Computed values

r2SCAN+rVV10 predicts that Ba5SrAs4 (Immm) has an interband contribution to ε2 at 0.5 eV of 0.67, an interband contribution to ε2 at 0.75 eV of 0.61, an interband contribution to ε2 at 1 eV of 1.0, an interband contribution to ε2 at 1.25 eV of 1.3, an interband contribution to ε2 at 1.5 eV of 2.0 and an interband contribution to ε2 at 2 eV of 4.8.
r2SCAN meta-GGA gives HoB2C2 (No. 127) an interband contribution to ε2 at 3 eV of 4.3 and an interband contribution to ε2 at 5 eV of 4.7.
r2SCAN meta-GGA predicts that AlIn2PdRh2Zr3 (No. 38) has an interband contribution to ε2 at 3 eV of 15 and an interband contribution to ε2 at 5 eV of 10.
r2SCAN meta-GGA predicts that Al3Pt4Ti (No. 51) has an interband contribution to ε2 at 3 eV of 13 and an interband contribution to ε2 at 5 eV of 9.8.